K2SO3 (P-3m1), Ra substituting for K (site 3 of 3), 1 in 12 by DFT (LDA) → cell spin magnetic moment 1 μB, maximum spin magnetic moment on a single atom 0.097 μB
InAl3B2As6 (P1), point defect Si_B (site 1 of 2), 1 out of 4 by DFT-PBEsol (remark: doubtful) → cell spin magnetic moment 0.000 μB, maximum spin magnetic moment on a single atom 0.000 μB
Ca7CuPt2O12 (C2), point defect Bi_Pt, 1 out of 4 by LDA+U → cell spin magnetic moment 1 μB, maximum spin magnetic moment on a single atom 0.571 μB
ZrSn3S6Se2 (P3m1), point defect As_S (site 4 of 6), 1 out of 18 by rVV10 → cell spin magnetic moment 1 μB, maximum spin magnetic moment on a single atom 0.283 μB